According to r²SCAN+rVV10, amorphous SnGaWOx (Sn:Ga:W = 63:27:10) (remark: a learned potential made the glass; this method failed its lab check; its conductivities tend to be low) has a κAF(300 K) of 0.772 W/mK and a thermal diffusivity D at T = 300 K of 0.319 mm²/s.

At the r²SCAN+rVV10 level, amorphous Ge–Se–S (8 at.% Ge, 36 at.% Se and 56 at.% S) (remark: a learned potential made the glass; this method failed its lab check; its conductivities tend to be low) shows a κAF(300 K) of 0.128 W/mK and a thermal diffusivity D at T = 300 K of 0.0989 mm²/s.

According to r²SCAN+rVV10, amorphous SiMgAlOx (Si:Mg:Al = 52:37:11) (remark: a learned potential made the glass; this method failed its lab check; its conductivities tend to be low) has a κAF(300 K) of 1.06 W/mK and a thermal diffusivity D at T = 300 K of 0.495 mm²/s.

According to r²SCAN+rVV10, amorphous Sn65In20W15 oxide (remark: a learned potential made the glass; this method failed its lab check; its conductivities tend to be low) has a κAF(300 K) of 0.711 W/mK and a thermal diffusivity D at T = 300 K of 0.303 mm²/s.

At the r²SCAN+rVV10 level, amorphous tin zinc oxide (Sn0.64Zn0.36O1.64) (remark: a learned potential made the glass; this method failed its lab check; its conductivities tend to be low) shows a κAF(300 K) of 0.812 W/mK and a thermal diffusivity D at T = 300 K of 0.318 mm²/s.

At the r²SCAN+rVV10 level, amorphous Si-Ba-Y-O-N (cation ratio Si:Ba:Y = 73:21:6, N/(N+O) = 0.6) (remark: a learned potential made the glass; this method failed its lab check; its conductivities tend to be low) shows a κAF(300 K) of 0.721 W/mK and a thermal diffusivity D at T = 300 K of 0.388 mm²/s.

At the r²SCAN+rVV10 level, amorphous Hf53Lu47 oxide (remark: a learned potential made the glass; this method failed its lab check; its conductivities tend to be low) shows a κAF(300 K) of 0.765 W/mK and a thermal diffusivity D at T = 300 K of 0.312 mm²/s.

At the r²SCAN+rVV10 level, amorphous Ge–Sb–S (29 at.% Ge, 18 at.% Sb and 53 at.% S) (remark: a learned potential made the glass; this method failed its lab check; its conductivities tend to be low) shows a κAF(300 K) of 0.197 W/mK and a thermal diffusivity D at T = 300 K of 0.135 mm²/s.

At the r²SCAN+rVV10 level, amorphous Ga52Si28W20 oxide (remark: a learned potential made the glass; the cells have voids; this method failed its lab check; its conductivities tend to be low) shows a κAF(300 K) of 0.536 W/mK and a thermal diffusivity D at T = 300 K of 0.278 mm²/s.

According to r²SCAN+rVV10, amorphous LaAlZrScOx (La:Al:Zr:Sc = 49:23:16:12) (remark: a learned potential made the glass; this method failed its lab check; its conductivities tend to be low) has a κAF(300 K) of 0.805 W/mK and a thermal diffusivity D at T = 300 K of 0.356 mm²/s.

According to r²SCAN+rVV10, amorphous Ge42S35Se23 (remark: a learned potential made the glass; this method failed its lab check; its conductivities tend to be low) has a κAF(300 K) of 0.199 W/mK and a thermal diffusivity D at T = 300 K of 0.135 mm²/s.

At the r²SCAN+rVV10 level, amorphous SiCN (atomic ratio Si:C:N = 65:17:18, mass density 2.502 g cm⁻³) (remark: a learned potential made the glass; this method failed its lab check; its conductivities tend to be low) shows a κAF(300 K) of 0.870 W/mK and a thermal diffusivity D at T = 300 K of 0.471 mm²/s.